Calculated properties

We ran r²SCAN on AuGa (P213, no. 198) and found that its density is 11.66 g/cm³, its energy above competing phases is 102 meV/atom, its cohesive energy is 3.25 eV/atom and its states at Fermi level is 0.28 per eV per atom.
When TaNS (P63mc, no. 186) is calculated with r2SCAN+rVV10, the density is 7.59 g/cm³ and the cohesive energy is 6.54 eV/atom.
When CsUTeSe (R-3m, no. 166) is calculated with PBE, the density is 6.55 g/cm³, the energy above competing phases is 11 meV/atom, the cohesive energy is 4.03 eV/atom and the states at Fermi level is 1.00 per eV per atom.
We ran PBE on CaSn3 (Pm-3m, no. 221) and found that its density is 6.04 g/cm³, its energy above competing phases is -36 meV/atom, its cohesive energy is 3.25 eV/atom and its states at Fermi level is 0.25 per eV per atom. As measured, CaSn3 (Pm-3m) has a density of 5.989 g/cm³ (298 K).
We ran r2SCAN+D4 on Ge2HS4Cl (P1, no. 1) and found that its density is 2.48 g/cm³ and its energy above competing phases is 23 meV/atom.
We ran r²SCAN on Ag2CO3 (P21/m, no. 11) and found that its density is 6.10 g/cm³, its energy above competing phases is -84 meV/atom and its cohesive energy is 4.50 eV/atom. As measured, it has a density of 6.077 g/cm³ (monoclinic, 293 K).
When ScCoSi2 (Pnma) is calculated with r²SCAN, the density is 4.81 g/cm³, the cohesive energy is 5.20 eV/atom and the states at Fermi level is 0.20 per eV per atom.
We ran r²SCAN on KLi2TaO4 (Ama2) and found that its density is 4.39 g/cm³, its energy above competing phases is 22 meV/atom and its cohesive energy is 5.51 eV/atom.
When CaCuIn2 (Cmcm, no. 63) is calculated with r2SCAN+rVV10, the density is 6.36 g/cm³, the energy above competing phases is 38 meV/atom, the cohesive energy is 3.32 eV/atom and the states at Fermi level is 0.28 per eV per atom.
We ran PBEsol on Li2MgSiO4 (I-42m, no. 121) and found that its density is 2.68 g/cm³.
We ran r²SCAN on Na2InNbO2 (P-6m2) and found that its density is 5.28 g/cm³, its cohesive energy is 4.36 eV/atom and its states at Fermi level is 0.12 per eV per atom.
When rock-salt MgS is calculated with PBEsol, the density is 2.697 g/cm³, the mean distance to the nearest neighbour is 2.589 Å, the lattice constant a is 5.178 Å and the mean distance from the S site to its 6 nearest neighbours is 2.589 Å. Experimentally, MgS (Fm-3m) has a density of 2.68 g/cm³ (cubic, theoretical density) and a = 5.191 Å (face-centred cubic).
When Sc4SnCN2 (P3m1, no. 156) is calculated with r²SCAN, the density is 4.78 g/cm³, the energy above competing phases is 53 meV/atom, the cohesive energy is 5.98 eV/atom and the states at Fermi level is 0.24 per eV per atom.
When SrMn3CuAs3 (Pmm2, no. 25) is calculated with r²SCAN, the density is 5.59 g/cm³, the cohesive energy is 3.62 eV/atom and the states at Fermi level is 0.103 per eV per atom.
We ran r²SCAN on Ba2IrO4 (I4/mmm, no. 139) and found that its density is 8.19 g/cm³, its energy above competing phases is 7 meV/atom, its cohesive energy is 5.35 eV/atom and its states at Fermi level is 0.38 per eV per atom.
We ran r²SCAN on Mg3CuZn2As4 (Pm, no. 6) and found that its density is 4.96 g/cm³, its energy above competing phases is 52 meV/atom, its cohesive energy is 2.78 eV/atom and its states at Fermi level is 0.23 per eV per atom.
When ErS (Fm-3m) is calculated with r²SCAN, the density is 8.22 g/cm³ and the states at Fermi level is 0.41 per eV per atom. In the lab, it shows a density of 8.38 g/cm³.
When HfS2 (P63mc) is calculated with PBE, the density is 5.02 g/cm³, the energy above competing phases is -84 meV/atom and the cohesive energy is 5.75 eV/atom. Experiment gives HfS2 (P-3m1) a density of 6.03 g/cm³.
We ran r2SCAN+rVV10 on Ag3IBr3Cl (C2/m, no. 12) and found that its density is 5.69 g/cm³, its energy above competing phases is 47 meV/atom and its cohesive energy is 2.45 eV/atom.
When BeCN2 (P41212, no. 92) is calculated with PBE, the density is 1.26 g/cm³, the energy above competing phases is 90 meV/atom and the cohesive energy is 5.91 eV/atom.
We ran r2SCAN+U on Rb3W2F9 (R3m, no. 160) and found that its density is 5.44 g/cm³ and its energy above competing phases is 126 meV/atom.
We ran r2SCAN+rVV10 on InPb2Sn2 (I4/mmm, no. 139) and found that its density is 9.03 g/cm³, its cohesive energy is 3.07 eV/atom and its states at Fermi level is 0.486 per eV per atom.
We ran r²SCAN on CsK5O2I2 (Cmmm) and found that its density is 3.22 g/cm³, its energy above competing phases is 24 meV/atom and its cohesive energy is 2.71 eV/atom.
When AgBiS2 (R-3m, no. 166) is calculated with r²SCAN, the density is 7.11 g/cm³, the energy above competing phases is 8 meV/atom and the cohesive energy is 3.08 eV/atom. As measured, AgBiS2 (matildite, P-3m1) has a density of 6.9 g/cm³.